Simulation summary

With DFT-r2SCAN, we obtain for pyrargyrite (Ag3SbS3) in R3c an E_hull of 9 meV/atom, a cohesive energy of 3.07 eV atom⁻¹, a D_calc of 5.63 g/cm³ and a formation energy per atom including spin-orbit coupling of -0.204 eV atom⁻¹. Measurements on Ag3SbS3 (R3c) find a density of 5.85 g/cm³ (pyrargyrite, pure mineral) and a formation enthalpy of -141 kJ/mol (298 K, EMF). With r²SCAN+rVV10, we obtain for K₃LuCl₆ (potassium lutetium chloride) in R3̄, No. 148 an E_hull of 25 meV/atom, a cohesive energy of 3.98 eV atom⁻¹ and a D_calc of 2.72 g/cm³. With r²SCAN+rVV10, we obtain for Cs₆H₂BrF₃ in C2/m, No. 12 an E_hull of 45 meV/atom, a cohesive energy of 2.98 eV atom⁻¹ and a D_calc of 4.13 g/cm³. With DFT-r2SCAN, we obtain for rhodium(III) phosphate in Imma, No. 74 an E_hull of 0.0 meV/atom, a cohesive energy of 5.09 eV atom⁻¹ and a D_calc of 4.48 g/cm³.